Calculated properties

## RuBe2 (P63/mmc, hexagonal)
r2SCAN results
shear modulus of elasticity: 137 GPa
elastic modulus: 338 GPa

## Na2TaNbO4 (P-6m2, hexagonal)
r2SCAN results
shear modulus of elasticity: 116 GPa
elastic modulus: 282 GPa

## Mg2MnPd4Sb (R-3m, rhombohedral)
r2SCAN results
shear modulus of elasticity: 38.0 GPa
elastic modulus: 103 GPa
transverse contraction ratio: 0.36
volumetric mass density: 8.34 g/cm³
bulk modulus B: 120 GPa
elastic anisotropy index Aᵁ: 2.5

## Ni7PtSi8 (P-1, triclinic)
r2SCAN results
shear modulus of elasticity: 87.6 GPa
elastic modulus: 227 GPa
transverse contraction ratio: 0.29
volumetric mass density: 6.99 g/cm³
bulk modulus B: 182 GPa
elastic anisotropy index Aᵁ: 1.5

## Sc4IrZn3 (P4/mmm, tetragonal)
r2SCAN results
shear modulus of elasticity: 50.8 GPa
elastic modulus: 130 GPa
transverse contraction ratio: 0.28
volumetric mass density: 6.60 g/cm³
bulk modulus B: 100 GPa
elastic anisotropy index Aᵁ: 1.0

## TiFe5 (Cmmm)
r2SCAN results
shear modulus of elasticity: 51 GPa

## Sr2ZnNi2(PO4)4 (P1)
r²SCAN+U results
shear modulus of elasticity: 36.0 GPa
elastic modulus: 92.8 GPa
transverse contraction ratio: 0.29
volumetric mass density: 4.06 g/cm³
bulk modulus B: 72.1 GPa
elastic anisotropy index Aᵁ: 0.65

## cubic silver molybdate
r²SCAN+rVV10 results
shear modulus of elasticity: 13 GPa
elastic modulus: 38 GPa

## LaZrAl4 (F-43m, cubic)
r2SCAN results
shear modulus of elasticity: 59.4 GPa
elastic modulus: 146 GPa
transverse contraction ratio: 0.23
volumetric mass density: 4.66 g/cm³
bulk modulus B: 89.7 GPa
elastic anisotropy index Aᵁ: 0.08

## TiTa4W5 (P4/mmm, tetragonal)
r2SCAN results
shear modulus of elasticity: 65.5 GPa
elastic modulus: 180 GPa
transverse contraction ratio: 0.38
volumetric mass density: 16.9 g/cm³
bulk modulus B: 243 GPa
elastic anisotropy index Aᵁ: 0.08

## SrNi2Si2N (I4/mmm, tetragonal)
r2SCAN results
shear modulus of elasticity: 62 GPa
elastic modulus: 161 GPa

## Ge2TeSe (Pm, monoclinic)
r²SCAN+rVV10 results
shear modulus of elasticity: 25 GPa
elastic modulus: 61 GPa